Q: What does r²SCAN+U give for CrMg2F6 [P42/mnm, No. 136]?
A: The E_VBM − E_VBM(opposite spin) is 4.92 eV and the opposite-spin conduction band edge above the CBM is 1.09 eV.

Task: estimate the r²SCAN+U result for TiCaCsF6 [C2/m, No. 12].
Answer: E_VBM − E_VBM(opposite spin) 4.24 eV and opposite-spin conduction band edge above the CBM 0.60 eV

Task: estimate the r²SCAN+rVV10 result for PaY2Tl2Se6 [C2/m, No. 12].
Answer: E_VBM − E_VBM(opposite spin) 1.10 eV and opposite-spin conduction band edge above the CBM 0.20 eV

Task: estimate the r²SCAN+rVV10 result for C16H30NiO6 [P-1, No. 2].
Answer: E_VBM − E_VBM(opposite spin) 0.16 eV and opposite-spin conduction band edge above the CBM 0.02 eV

Task: estimate the r²SCAN+U result for Re2CoBa4O12 [R-3m, No. 166].
Answer: E_VBM − E_VBM(opposite spin) 0.47 eV and opposite-spin conduction band edge above the CBM 0.08 eV

Q: What does r2SCAN give for Mo2GdTlO8 [P-3m1, No. 164]?
A: The E_VBM − E_VBM(opposite spin) is 0.07 eV and the opposite-spin conduction band edge above the CBM is 0.12 eV.

Q: What does r2SCAN give for AlFeCrTi [F-43m, No. 216]?
A: The E_VBM − E_VBM(opposite spin) is 0.50 eV and the opposite-spin conduction band edge above the CBM is 0.39 eV.

Q: What does r2SCAN give for LiCa4F10 [C2/m]?
A: The E_VBM − E_VBM(opposite spin) is 0.08 eV and the opposite-spin conduction band edge above the CBM is 6.24 eV.

Task: estimate the r²SCAN+rVV10 result for UHgRb2Cl6 [P21/m, No. 11].
Answer: E_VBM − E_VBM(opposite spin) 0.96 eV and opposite-spin conduction band edge above the CBM 0.81 eV

Task: estimate the r²SCAN+U result for Mo6Fe4Zn3O24 [P-1, No. 2].
Answer: E_VBM − E_VBM(opposite spin) 1.74 eV and opposite-spin conduction band edge above the CBM 0.03 eV

Q: What does r2SCAN give for Sr2GdNbO6 [P21/c]?
A: The E_VBM − E_VBM(opposite spin) is 0.22 eV and the opposite-spin conduction band edge above the CBM is 0.15 eV.

Task: estimate the r²SCAN+rVV10 result for KEuPS4 [Pnma].
Answer: E_VBM − E_VBM(opposite spin) 2.43 eV and opposite-spin conduction band edge above the CBM 0.05 eV

Q: What does r²SCAN+U give for ZnV3O13P3 [P21/m, No. 11]?
A: The E_VBM − E_VBM(opposite spin) is 0.35 eV and the opposite-spin conduction band edge above the CBM is 0.37 eV.

Task: estimate the r²SCAN+U result for MoV2SiO6 [P1, No. 1].
Answer: E_VBM − E_VBM(opposite spin) 1.48 eV and opposite-spin conduction band edge above the CBM 1.25 eV

Task: estimate the r2SCAN result for RhCdF6 [R-3, No. 148].
Answer: E_VBM − E_VBM(opposite spin) 0.33 eV and opposite-spin conduction band edge above the CBM 2.00 eV

Q: What does r2SCAN give for Cs2NaFe(CN)6 [P21/c]?
A: The E_VBM − E_VBM(opposite spin) is 0.60 eV and the opposite-spin conduction band edge above the CBM is 3.21 eV.

Task: estimate the r²SCAN+rVV10 result for AuEuSrSb [F-43m, No. 216].
Answer: E_VBM − E_VBM(opposite spin) 0.50 eV and opposite-spin conduction band edge above the CBM 0.20 eV

Q: What does r2SCAN give for CrLaOS2 [Pnma, No. 62]?
A: The E_VBM − E_VBM(opposite spin) is 0.07 eV and the opposite-spin conduction band edge above the CBM is 0.09 eV.

Q: What does r²SCAN+rVV10 give for RbNpS2 [P63/mmc]?
A: The E_VBM − E_VBM(opposite spin) is 2.36 eV and the opposite-spin conduction band edge above the CBM is 0.49 eV.

Q: What does r2SCAN give for PdAgCs2O4 [Amm2, No. 38]?
A: The E_VBM − E_VBM(opposite spin) is 0.13 eV and the opposite-spin conduction band edge above the CBM is 0.70 eV.

Q: What does r2SCAN give for Nb2ZnEu3O9 [P-3m1, No. 164]?
A: The E_VBM − E_VBM(opposite spin) is 3.00 eV and the opposite-spin conduction band edge above the CBM is 0.17 eV.

Q: What does r2SCAN give for Li4GdBiO6 [C2]?
A: The E_VBM − E_VBM(opposite spin) is 0.16 eV and the opposite-spin conduction band edge above the CBM is 0.04 eV.

Task: estimate the r²SCAN+U result for NpPbTlBr6 [P-31c, No. 163].
Answer: E_VBM − E_VBM(opposite spin) 0.75 eV and opposite-spin conduction band edge above the CBM 0.53 eV

Task: estimate the r²SCAN+U result for Pu2TlCl6 [C2/m, No. 12].
Answer: E_VBM − E_VBM(opposite spin) 3.51 eV and opposite-spin conduction band edge above the CBM 1.50 eV

Task: estimate the r²SCAN+U result for Fr2PuCl6 [P-3m1].
Answer: E_VBM − E_VBM(opposite spin) 0.38 eV and opposite-spin conduction band edge above the CBM 1.11 eV

Task: estimate the r2SCAN result for Yb2RaF8 [C2/m, No. 12].
Answer: E_VBM − E_VBM(opposite spin) 0.94 eV and opposite-spin conduction band edge above the CBM 5.42 eV

Task: estimate the r2SCAN result for EuH2F4 [Fddd, No. 70].
Answer: E_VBM − E_VBM(opposite spin) 7.30 eV and opposite-spin conduction band edge above the CBM 0.31 eV

Task: estimate the r²SCAN+U result for Hg2CuSrF8 [P-1, No. 2].
Answer: E_VBM − E_VBM(opposite spin) 0.21 eV and opposite-spin conduction band edge above the CBM 0.06 eV

Q: What does r²SCAN+U give for Ni4Y8Ba5O21 [I4/m, No. 87]?
A: The E_VBM − E_VBM(opposite spin) is 0.05 eV and the opposite-spin conduction band edge above the CBM is 0.26 eV.

Task: estimate the r2SCAN result for Am(SO4)(OH) [P21/c].
Answer: E_VBM − E_VBM(opposite spin) 1.78 eV and opposite-spin conduction band edge above the CBM 2.55 eV